Calculations on Zn2SiO4 in Fd-3m with HSE yield a calculated band gap of 4.58 eV. As measured, Zn2SiO4 (willemite, R-3) has a band gap of 5.4 eV.